1. La2AgO (Cmcm): r²SCAN atomisation energy per atom 4.98 eV/atom, density 7.39 g/cm^3
2. monoclinic Mo2TiSr3O9 (No. 5): r2SCAN+U and PBEsol+U single-crystal elastic constant C11 307 GPa, single-crystal elastic constant C12 112 GPa, single-crystal elastic constant C13 129 GPa, single-crystal elastic constant C22 294 GPa, single-crystal elastic constant C23 127 GPa, single-crystal elastic constant C33 289 GPa
3. tetragonal MoK2OBr5 (No. 107): r²SCAN net spin moment 0.11 μB per atom
4. rhombohedral Ga2Ta5C3 (No. 166): r²SCAN density 13.26 g/cm^3, energy relative to competing phases 0 meV per atom, atomisation energy per atom 7.44 eV/atom, electronic DOS g(E_F) 0.20 per eV per atom
5. monoclinic Sn2CoZr2 (No. 12): r²SCAN single-crystal elastic constant C11 214 GPa, single-crystal elastic constant C12 70.6 GPa, single-crystal elastic constant C13 54.8 GPa, single-crystal elastic constant C22 169 GPa, single-crystal elastic constant C23 105 GPa, single-crystal elastic constant C33 179 GPa
6. rhombohedral Rb3SbF6 (No. 146), +1% biaxial strain in the (0001) plane: r²SCAN (remark: doubtful) m_e* 1.22 m₀
7. orthorhombic SnAg2Te2Se (No. 36): r2SCAN + SOC (remark: The undoped crystal's own electrons and holes change the coefficient by 10 μV/K or more up to 10¹⁹ per cm³ at 300 K, up to 10²⁰ at 600 K and up to 10²⁰ at 900 K, and the second set's often at heavier doping and lower temperature too. Those values, of which some even have their sign reversed, hang on the gap, and on giving electrons and holes the same relaxation time. r2SCAN usually makes a gap too narrow. HSE06 gives these bands a gap of 0.37 eV) thermopower S (undoped, T = 300 K) -136 μV K⁻¹, thermopower S (undoped, T = 600 K) -98 μV K⁻¹, thermopower S (undoped, T = 900 K) -79 μV K⁻¹
8. hexagonal Al3Ga2IrSc3 (No. 189): PET-OMat-S (machine-learned potential) Hill-averaged shear modulus G_H 67.41 GPa, Hill-averaged Young's modulus 164.7 GPa, C11 175.7 GPa, C12 45.69 GPa, C13 71.01 GPa, C33 161.0 GPa
9. scheelite samarium orthovanadate, at 300 K: r²SCAN single-grain lattice thermal conductivity κ_l (a axis, 100 nm grain) 4.9 W m⁻¹ K⁻¹, lattice contribution to the thermal conductivity along b within one grain of size 100 nm 4.9 W m⁻¹ K⁻¹, phonon thermal conductivity in the c direction inside one 100 nm grain 3.9 W m⁻¹ K⁻¹
10. tetragonal Al9NiRu2Mo4 (No. 99): PET-OMat-S (machine-learned potential) formation energy from the elements -0.22 eV/atom
11. rhombohedral MgNa2GeCl6 (No. 146): r²SCAN theoretical E_g 4.10 eV
12. CaPdO(AsO4) (P-1): r²SCAN electron effective mass along a direction 4° from [001] 0.26 m₀, electron effective mass m_e* (15° off the b-axis) 3.8 m₀, m_e* (7° from a*) 18 m₀